DFT results

## Sc2InO (Cmcm)
r2SCAN meta-GGA results
absorption cross section per unit volume of a small sphere in water from 400 to 700 nm: 18 μm²/μm³
absorption cross section per unit volume of a small sphere in water from 700 to 1350 nm: 6.3 μm²/μm³

## TbCoSi$_2$ (Cmcm, No. 63)
r2SCAN meta-GGA results
absorption cross section per unit volume of a small sphere in water from 400 to 700 nm: 16 μm²/μm³
absorption cross section per unit volume of a small sphere in water from 700 to 1350 nm: 8.0 μm²/μm³

## YPd$_4$Sn (C2/m, No. 12)
r2SCAN meta-GGA results
absorption cross section per unit volume of a small sphere in water from 400 to 700 nm: 20 μm²/μm³
absorption cross section per unit volume of a small sphere in water from 700 to 1350 nm: 5.8 μm²/μm³

## B1 VC
r2SCAN meta-GGA results
absorption cross section per unit volume of a small sphere in water from 400 to 700 nm: 12 μm²/μm³
absorption cross section per unit volume of a small sphere in water from 700 to 1350 nm: 6.6 μm²/μm³

## Y3Pd2Sn4 (C2/m)
r2SCAN meta-GGA results
absorption cross section per unit volume of a small sphere in water from 400 to 700 nm: 14 μm²/μm³
absorption cross section per unit volume of a small sphere in water from 700 to 1350 nm: 6.2 μm²/μm³

## V$_2$MoCr (R$\bar{3}$m, No. 166)
r2SCAN meta-GGA results
absorption cross section per unit volume of a small sphere in water from 400 to 700 nm: 8.6 μm²/μm³
absorption cross section per unit volume of a small sphere in water from 700 to 1350 nm: 3.9 μm²/μm³

## V2Al3 (P4/m)
r2SCAN meta-GGA results
absorption cross section per unit volume of a small sphere in water from 400 to 700 nm: 16 μm²/μm³
absorption cross section per unit volume of a small sphere in water from 700 to 1350 nm: 5.6 μm²/μm³

## Ba2Ag4Zn3Al (P-4m2)
r2SCAN meta-GGA results
absorption cross section per unit volume of a small sphere in water from 400 to 700 nm: 23 μm²/μm³
absorption cross section per unit volume of a small sphere in water from 700 to 1350 nm: 4.1 μm²/μm³

## LaCu$_7$Zn$_5$ (Imm2, No. 44)
r2SCAN meta-GGA results
absorption cross section per unit volume of a small sphere in water from 400 to 700 nm: 21 μm²/μm³
absorption cross section per unit volume of a small sphere in water from 700 to 1350 nm: 2.9 μm²/μm³

## Y$_5$ScPd$_6$ (Immm, No. 71)
r2SCAN meta-GGA results
absorption cross section per unit volume of a small sphere in water from 400 to 700 nm: 33 μm²/μm³
absorption cross section per unit volume of a small sphere in water from 700 to 1350 nm: 7.8 μm²/μm³

## IrCuSn4 (I41/amd)
r2SCAN meta-GGA results
absorption cross section per unit volume of a small sphere in water from 400 to 700 nm: 14 μm²/μm³
absorption cross section per unit volume of a small sphere in water from 700 to 1350 nm: 4.0 μm²/μm³

## Y6Ag5In (Cmmm)
r2SCAN meta-GGA results
absorption cross section per unit volume of a small sphere in water from 400 to 700 nm: 26 μm²/μm³
absorption cross section per unit volume of a small sphere in water from 700 to 1350 nm: 9.0 μm²/μm³

## Zr$_3$RhIr$_2$Zn$_3$ (P$\bar{6}$2m, No. 189)
r2SCAN meta-GGA results
absorption cross section per unit volume of a small sphere in water from 400 to 700 nm: 12 μm²/μm³
absorption cross section per unit volume of a small sphere in water from 700 to 1350 nm: 6.0 μm²/μm³

## YPd$_6$Ga$_4$ (P$\bar{6}$m2, No. 187)
r2SCAN meta-GGA results
absorption cross section per unit volume of a small sphere in water from 400 to 700 nm: 18 μm²/μm³
absorption cross section per unit volume of a small sphere in water from 700 to 1350 nm: 5.6 μm²/μm³

## Zr3SiN (Cmcm)
r2SCAN meta-GGA results
absorption cross section per unit volume of a small sphere in water from 400 to 700 nm: 16 μm²/μm³
absorption cross section per unit volume of a small sphere in water from 700 to 1350 nm: 5.9 μm²/μm³

## LaIrAl$_2$ (Cmcm, No. 63)
r2SCAN meta-GGA results
absorption cross section per unit volume of a small sphere in water from 400 to 700 nm: 18 μm²/μm³
absorption cross section per unit volume of a small sphere in water from 700 to 1350 nm: 6.2 μm²/μm³

## Nb$_4$GaAlC$_2$ (P$\bar{6}$m2, No. 187)
r2SCAN meta-GGA results
absorption cross section per unit volume of a small sphere in water from 400 to 700 nm: 11 μm²/μm³
absorption cross section per unit volume of a small sphere in water from 700 to 1350 nm: 5.6 μm²/μm³

## PdCuAg$_2$ (Pmma, No. 51)
r2SCAN meta-GGA results
absorption cross section per unit volume of a small sphere in water from 400 to 700 nm: 24 μm²/μm³
absorption cross section per unit volume of a small sphere in water from 700 to 1350 nm: 4.8 μm²/μm³

## NbVMn2 (Fm-3m)
r2SCAN meta-GGA results
absorption cross section per unit volume of a small sphere in water from 400 to 700 nm: 11 μm²/μm³
absorption cross section per unit volume of a small sphere in water from 700 to 1350 nm: 5.9 μm²/μm³

## LaNi4Ga6 (P-6m2)
r2SCAN meta-GGA results
absorption cross section per unit volume of a small sphere in water from 400 to 700 nm: 17 μm²/μm³
absorption cross section per unit volume of a small sphere in water from 700 to 1350 nm: 4.3 μm²/μm³

## YZn (Cmcm)
r2SCAN meta-GGA results
absorption cross section per unit volume of a small sphere in water from 400 to 700 nm: 30 μm²/μm³
absorption cross section per unit volume of a small sphere in water from 700 to 1350 nm: 6.5 μm²/μm³

## Ti2C (Pbcn)
r2SCAN meta-GGA results
absorption cross section per unit volume of a small sphere in water from 400 to 700 nm: 15 μm²/μm³
absorption cross section per unit volume of a small sphere in water from 700 to 1350 nm: 6.6 μm²/μm³

## CeYBiO$_2$ (I4mm, No. 107)
r2SCAN meta-GGA results
absorption cross section per unit volume of a small sphere in water from 400 to 700 nm: 20 μm²/μm³
absorption cross section per unit volume of a small sphere in water from 700 to 1350 nm: 14 μm²/μm³

## Zr$_2$Ni$_9$Ga (P4/mmm, No. 123)
r2SCAN meta-GGA results
absorption cross section per unit volume of a small sphere in water from 400 to 700 nm: 11 μm²/μm³
absorption cross section per unit volume of a small sphere in water from 700 to 1350 nm: 2.2 μm²/μm³

## La$_2$AuGa$_2$ (C2/m, No. 12)
r2SCAN meta-GGA results
absorption cross section per unit volume of a small sphere in water from 400 to 700 nm: 20 μm²/μm³
absorption cross section per unit volume of a small sphere in water from 700 to 1350 nm: 5.6 μm²/μm³

## TaAlB (Cmcm, No. 63)
r2SCAN meta-GGA results
absorption cross section per unit volume of a small sphere in water from 400 to 700 nm: 7.9 μm²/μm³
absorption cross section per unit volume of a small sphere in water from 700 to 1350 nm: 8.0 μm²/μm³

## CaLa$_2$Ni$_2$ (P4/mbm, No. 127)
r2SCAN meta-GGA results
absorption cross section per unit volume of a small sphere in water from 400 to 700 nm: 18 μm²/μm³
absorption cross section per unit volume of a small sphere in water from 700 to 1350 nm: 5.5 μm²/μm³

## Sr5Ag5Zn2 (C2/m)
r2SCAN meta-GGA results
absorption cross section per unit volume of a small sphere in water from 400 to 700 nm: 36 μm²/μm³
absorption cross section per unit volume of a small sphere in water from 700 to 1350 nm: 5.9 μm²/μm³

## SrCu$_2$In$_2$ (C2/m, No. 12)
r2SCAN meta-GGA results
absorption cross section per unit volume of a small sphere in water from 400 to 700 nm: 23 μm²/μm³
absorption cross section per unit volume of a small sphere in water from 700 to 1350 nm: 5.5 μm²/μm³

## MgRh4 (I4/m)
r2SCAN meta-GGA results
absorption cross section per unit volume of a small sphere in water from 400 to 700 nm: 8.8 μm²/μm³
absorption cross section per unit volume of a small sphere in water from 700 to 1350 nm: 2.1 μm²/μm³

## Ni$_3$Sb$_2$ (Ibam, No. 72)
r2SCAN meta-GGA results
absorption cross section per unit volume of a small sphere in water from 400 to 700 nm: 15 μm²/μm³
absorption cross section per unit volume of a small sphere in water from 700 to 1350 nm: 4.1 μm²/μm³

## Y$_4$PtSn$_8$ (Pmm2, No. 25)
r2SCAN meta-GGA results
absorption cross section per unit volume of a small sphere in water from 400 to 700 nm: 14 μm²/μm³
absorption cross section per unit volume of a small sphere in water from 700 to 1350 nm: 5.7 μm²/μm³